DFT results

When SrTa7O9 (P4/mmm) is calculated with OFR2, the unit cell volume (17 atoms) is 213.3 Å³.
We ran r2SCAN+rVV10 on Ga5Ag13 (Pm, monoclinic) and found that its volume of the conventional unit cell is 297.5 Å³ and its number of formula units Z is 1.
When CdAg6Li (P4/mmm, tetragonal) is calculated with AM05, the unit-cell volume is 134.3 Å³, the number of atoms in the cell is 8 and the volume per atom is 16.79 Å³.
When C12H20Ca2CuN6O22 (P-1, triclinic) is calculated with r2SCAN+rVV10, the cell volume is 589.0 Å³ and the number of formula units Z is 1.
When AlGa2BP4 (Pm, monoclinic) is calculated with PBE, the unit cell volume (8 atoms) is 146.7 Å³.
We ran r2SCAN+rVV10 on WPtCl6 (R-3, rhombohedral) and found that its cell volume V (hexagonal axes, 144 atoms) is 3352 Å³.
We ran r2SCAN on NaCl-type protactinium carbide and found that its cell volume (Z = 4) is 131.6 Å³ and its volume per atom is 16.45 Å³.
When B4N2PAs (Pmm2, orthorhombic) is calculated with r2SCAN, the cell volume V (Z = 1) is 72.97 Å³ and the volume per atom is 9.121 Å³.
We ran r2SCAN on SnGeO3 (R-3, rhombohedral) and found that its volume of the conventional unit cell (hexagonal axes) is 463.2 Å³ and its number of atoms in the cell is 30.
When ordered BaGa1.5Al0.5 (Fmmm, orthorhombic) is calculated with r2SCAN, the volume of the conventional unit cell is 1414 Å³, the number of atoms in the cell is 48 and the volume per atom is 29.45 Å³.
When BeMn4W2B2 (I4/mcm, tetragonal) is calculated with r2SCAN, the unit-cell volume is 397.8 Å³, the number of atoms in the cell is 36 and the volume per atom is 11.05 Å³.
When quadruple perovskite Fe4Cu3SrO12 (Im-3, cubic) is calculated with r2SCAN, the unit-cell volume is 386.0 Å³, the number of formula units Z is 2 and the volume per atom is 9.650 Å³.
When GeOsS (Pmn21, orthorhombic) is calculated with r2SCAN, the unit cell volume (6 atoms) is 95.94 Å³.
We ran rev-vdW-DF2 on antiperovskite Ni3MgC and found that its volume of the unit cell is 54.95 Å³ and its number of atoms in the cell is 5.
When Ir2Pt2AlAs (P4mm) is calculated with PBEsol, the volume of the unit cell is 92.25 Å³ and the number of formula units Z is 1.
When germanium (Ge) (I4/mmm, tetragonal) is calculated with PET-MAD-S 1.6 (machine-learned potential) (remark: doubtful: it relaxed to a cell whose proportions differ from the given one's by over 8%), the volume of the unit cell (2 atoms) is 37.91 Å³ and the volume per atom is 18.95 Å³.